r2SCAN+D3(BJ) predicts that AlGaS3 (R3m) has an electron band mass of 0.31 m0.

DFT-r2SCAN predicts that BiMgIO6 (P312) has an electron band mass of 0.69 m0.

r2SCAN+U predicts that NiF2 (Pbcn) has an electron band mass of 4.80 m0.

DFT-r2SCAN predicts that YAu2(SO4)4 (C2/m) has an electron band mass of 6.00 m0.